DFT results

DFT (r2SCAN) gives Ca2SnGeS4 [Cm] a cell volume of 377.3 Å³ and a number of formula units Z of 2.
DFT (r2SCAN) gives epsilon-titanium dihydride [I4/mmm] a cell volume (6 atoms) of 42.60 Å³.
hybrid DFT (HSE06) gives Sr₄PbO₅ [I4/m] a unit-cell volume of 344.0 Å³ and a number of formula units Z of 2.
MACE-MPA-0 (a learned potential that was trained on PBE), at its own relaxed structure and not DFT's predicts that RuGa₂ [Fddd] has a cell volume V of 346.1 Å³ and a number of atoms in the cell of 24.
r²SCAN+rVV10 gives TaCoSe5 [Cmcm] a unit cell volume of 582.7 Å³ and a number of formula units Z of 4.
DFT (PBEsol) predicts that YCoAl₂ [Cmcm] has a volume of the unit cell of 274.8 Å³, a number of formula units Z of 4 and a volume per atom of 17.17 Å³.
PET-OMat-S (machine-learned potential) gives SrAu₂SnSe₄ [I222] a unit cell volume (16 atoms) of 474.2 Å³.
DFT (r2SCAN) gives SrNb₂C₂ [P2/m] a unit cell volume (Z = 1) of 87.98 Å³.
r²SCAN+rVV10 predicts that C₁₁H₁₄ClNO₃S [P1̄] has a cell volume (Z = 2) of 618.1 Å³.
DFT (r2SCAN) gives Sr3Al2As4 [C2/c] a unit cell volume of 972.0 Å³ and a number of formula units Z of 4.
DFT (r2SCAN) predicts that Bi16Ti15RuO56 [P-1] has a cell volume V of 1126 Å³ and a number of atoms in the cell of 88.
PET-OMAD-S+D3(BJ) (machine-learned potential) gives VNbO₅ [P4/nmm] a unit cell volume of 180.0 Å³, a number of formula units Z of 2 and a volume per atom of 12.86 Å³.
SevenNet-0 (machine-learned potential) gives monoclinic gallium sesquisulfide a cell volume V (20 atoms) of 451.1 Å³.
DFT (r2SCAN) gives CsYCdSe₃ [Cmcm] a volume of the unit cell of 770.2 Å³ and a number of formula units Z of 4.
OFR2 predicts that B2 FeCo has a volume of the conventional unit cell (Z = 1) of 22.26 Å³.
MACE-MPA-0 (machine-learned potential) gives ZrSiO4 [P21] a unit cell volume (Z = 2) of 121.5 Å³.
DFT (r2SCAN) gives YScO₂ [R3̄m] a unit cell volume (hexagonal axes, Z = 3) of 200.5 Å³.
DFT (r2SCAN) gives Zr₅Ru₄Cu [P4/mmm] a unit cell volume of 173.2 Å³, a number of atoms in the cell of 10 and a volume per atom of 17.32 Å³.
DFT (PBEsol) gives Pb₂CGe [R3m] a volume of the conventional unit cell (hexagonal axes, Z = 3) of 253.8 Å³.
DFT (r2SCAN) gives fluorite-type nickel disilicide a unit-cell volume of 156.0 Å³ and a number of formula units Z of 4.
DFT (r2SCAN) predicts that Ta₂HfSiC₄ [P3m1] has a volume of the conventional unit cell of 108.6 Å³, a number of formula units Z of 1 and a volume per atom of 13.58 Å³.
AM05 predicts that NaNCO [R3m] has a unit-cell volume (hexagonal axes) of 177.6 Å³ and a number of atoms in the cell of 12.
DFT (LDA) predicts that MgZnInSn [P3m1] has a cell volume of 91.52 Å³ and a number of formula units Z of 1.
DFT (PBE) gives U₇N₆Te₄ [I4/mmm] a unit cell volume of 681.7 Å³ and a number of formula units Z of 2.
DFT (r2SCAN) gives Ra₅SbSe₄ [C2/m] a unit cell volume of 1642 Å³, a number of formula units Z of 4 and a volume per atom of 41.04 Å³.
HSE06+D3 gives Ga36TeSe35 [P3m1] a volume of the unit cell of 1714 Å³ and a number of atoms in the cell of 72.
PET-MAD-S 1.6 (machine-learned potential) predicts that InGaAlP₃ [Cm] has a unit cell volume (12 atoms) of 264.1 Å³.
r²SCAN+rVV10 predicts that cattiite (Mg₃(PO₄)₂·22H₂O) has a volume of the conventional unit cell of 636.7 Å³ and a number of formula units Z of 1.
DFT (r2SCAN) gives MoW₂Al [Imm2] a unit cell volume (8 atoms) of 124.2 Å³.
DFT (PBEsol) predicts that L12 AuCu3 [Pm-3m] has a cell volume (4 atoms) of 51.11 Å³ and a volume per atom of 12.78 Å³.
DFT (r2SCAN) gives Pd₂AuCu₃ [P4/mmm] a volume of the unit cell (6 atoms) of 81.67 Å³.
DFT (PBEsol) gives Zr₃TiO₈ [C222] a unit-cell volume (24 atoms) of 323.8 Å³.